[r2SCAN] W₃TiN₄ in Pm: unit cell volume = 91.67 Å³, number of formula units Z = 1, volume per atom = 11.46 Å³
[GFN1-xTB (tight binding)] InAl₂P₃ in I4̄m2: unit cell volume (Z = 2) = 277.0 Å³
[SevenNet-0+D3(BJ) (machine-learned potential)] K₂TiF₄Cl₂ in C2/m: unit cell volume (18 atoms) = 345.2 Å³
[r²SCAN+rVV10+SOC] 3R-MoTe₂: unit cell volume (hexagonal axes, 9 atoms) = 232.4 Å³